First-principles data

W(110) [Pm-3n] on Mg3Nb6O11(11-20) [P-3m1]; r2SCAN+rVV10 with HSE06 band edges (remark: this method failed a lab check: a barrier's change between two metals on one substrate); electron barrier: 0.462 eV; hole barrier: 0.720 eV
Cr/ZnTe(110) Schottky contact; r2SCAN with HSE06 band edges (remark: this method failed a lab check: a barrier's change between two contacts on one III–V crystal; this method failed a lab check: a barrier's change between two nitrides or other such compounds on Si or Ge); electron barrier: 0.740 eV; hole barrier: 1.22 eV